DFT results

formula	symmetry	case	method	remark	result
sodium beryllium phosphate (NaBePO4)	#82	-	r²SCAN shifted to the HSE06 gap	-	direct absorption onset at α = 1 μm⁻¹ 8.84 eV; computed E_onset − Eg 1.05 eV; direct absorption onset at α = 10 μm⁻¹ 9.33 eV; absorption coefficient at 589 nm from direct transitions 0.00 per μm; ideal solar cell efficiency η (thickness L = 0.5 μm, direct absorption) 0.0 %
R-3m PtCoO2(0001)/I4/mcm Ta5Ge3(101)	-	-	r²SCAN+rVV10	-	work of interfacial separation 6.50 J/m²; d_min (film–substrate) 2.48 Å; work function difference (film minus the substrate) 1.08 eV
CZTS (Cu2ZnSnS4)	#31	-	r²SCAN	signs depend on the cell's orientation	piezoelectric matrix element e15 (stress-charge form) -0.10 C/m²; piezoelectric matrix element e24 (stress-charge form) -0.06 C/m²; piezoelectric matrix element e31 (stress-charge form) -0.15 C/m²; piezoelectric matrix element e32 (stress-charge form) -0.20 C/m²; piezoelectric matrix element e33 (stress-charge form) 0.27 C/m²
cubic SrTiO3	Pm-3m	interstitial O	the study of a defect (r²SCAN, against HSE06's band edges)	-	mid-gap defect formation energy in the most favourable chemical-potential limit 2.72 eV; energy to form the interstitial from its elemental reservoir at a mid-gap Fermi level 1.62 eV
anti-K2NiF4-type Sr4P2O	-	-	r²SCAN and r²SCAN+rVV10	-	clamped-ion dielectric permittivity ε(∞) 6.33; ε_ionic 25.8; optical index n 2.52; birefringence 0.087; sub-gap reflectivity R 0.186; electronic polarizability αe 27.9 Å³ per formula unit
ScNiSi on a diamond(110) substrate	-	-	r²SCAN with HSE06 band edges	this method failed its lab check	n-type SBH 4.33 eV; p-type SBH 0.96 eV
NaBaAsO4	#156	-	r²SCAN	-	electron DOS mass mde 0.45 m_0; 300 K effective density of conduction-band states NC 7.6e+18 cm^-3; E_CB2 − E_CB1 1.81 eV; hole effective mass 2.9 m_0; effective hole mass for density of states calculations 4.6 m_0; Nv at 300 K 2.5e+20 cm^-3
K4U3HfS8	R-3m	-	r²SCAN+rVV10	-	energy above the hull (EAH) 28 meV/atom; energy of cohesion 5.05 eV per atom; D_calc 5.38 g/cm³; ΔHf (incl. SOC) -1.726 eV per atom